| formula | method | remark | result |
|---|---|---|---|
| Au2Pb with Fe on 8 of 16 Au sites | r2SCAN | it fails the test of stability | reaction volume change ΔV/V0 (elements → compound) -3.60 %; heat of formation 0.169 eV/atom; formation energy relative to competing phases 0.22 eV/atom |
| Co3Sn2 with zinc occupying 2 out of 8 tin sites | r2SCAN | - | reaction volume change ΔV/V0 (elements → compound) -8.26 %; heat of formation 0.0552 eV/atom; formation energy relative to competing phases 0.070 eV/atom |
| Ni2In3 phase | r2SCAN | - | reaction volume change ΔV/V0 (elements → compound) -11.9 %; heat of formation -107.5 kJ/mol; formation energy relative to competing phases -10.0 kJ/mol; Young's modulus 143 GPa; B0 109 GPa; modulus of rigidity (G) 56 GPa |
| Au5Sn with lead occupying 2 out of 4 tin sites | r2SCAN | it fails the test of stability | reaction volume change ΔV/V0 (elements → compound) 0.154 %; heat of formation 0.00273 eV/atom; formation energy relative to competing phases 0.051 eV/atom |
| Cu3Al with zinc occupying 2 out of 6 aluminum sites | r2SCAN | - | reaction volume change ΔV/V0 (elements → compound) -3.55 %; heat of formation -0.159 eV/atom; formation energy relative to competing phases -0.0063 eV/atom |
| Cu4Al with platinum occupying 5 out of 16 copper sites | r2SCAN | it fails the test of stability | reaction volume change ΔV/V0 (elements → compound) 1.37 %; heat of formation -0.378 eV/atom; formation energy relative to competing phases 0.097 eV/atom |
| NiIn with Cu substituted for 6 of the 12 Ni atoms and Zn for 4 of the 12 In atoms | r2SCAN | - | reaction volume change ΔV/V0 (elements → compound) -1.09 %; heat of formation -0.120 eV/atom; formation energy relative to competing phases 0.048 eV/atom |
| Au10In3 with aluminum occupying 2 out of 6 indium sites | r2SCAN | - | reaction volume change ΔV/V0 (elements → compound) -5.17 %; heat of formation -0.1505 eV/atom; formation energy relative to competing phases 0.0188 eV/atom |
| PtAl with Pd on 1 of 12 Pt sites and Ga on 2 of 12 Al sites | r2SCAN | - | reaction volume change ΔV/V0 (elements → compound) -8.23 %; heat of formation -1.032 eV/atom; formation energy relative to competing phases 0.0050 eV/atom |
| AuAl with Pt substituted for 1 of the 12 Au atoms and Zn for 4 of the 12 Al atoms | r2SCAN | - | reaction volume change ΔV/V0 (elements → compound) 3.06 %; heat of formation -0.407 eV/atom; formation energy relative to competing phases 0.0010 eV/atom |
| PdSn2 with indium occupying 8 out of 16 tin sites | r2SCAN | - | reaction volume change ΔV/V0 (elements → compound) -7.34 %; heat of formation -0.466 eV/atom; formation energy relative to competing phases -0.0083 eV/atom |
| Co2Zn11 with palladium occupying 2 out of 4 cobalt sites | r2SCAN | - | reaction volume change ΔV/V0 (elements → compound) -3.74 %; heat of formation -0.1706 eV/atom; formation energy relative to competing phases -0.0323 eV/atom |